## Ta11Al4 (P42/mnm), (001) surface
r2SCAN results
electron work function: 4.0 eV

## CsCl-type YIr (100) surface, terminated by half a layer of Ir over Y
r2SCAN results
electron work function: 3.8 eV

## Gd3Sn7 (010) surface (Cmmm, No. 65), terminated by 2 Sn over GdSn
r2SCAN results
electron work function: 4.3 eV

## Cu3Al2 (10-11) surface (R-3m, No. 166), 4.7 Å thick
r2SCAN results
electron work function: 4.3 eV

## Zr6Sb2N (112) surface (C2/m, No. 12)
r2SCAN results
electron work function: 3.9 eV

## TaW (Cmmm), (110) surface, ending in half a plane of W over Ta
r2SCAN results
electron work function: 4.4 eV

## InAl5 (110) surface (P4/mmm, No. 123), 8.3 Å thick
PBEsol results
electron work function: 4.3 eV

## Nb6WPd (I4/mmm), (100) surface, 6.9 Å film
HSE06 results
electron work function: 4.3 eV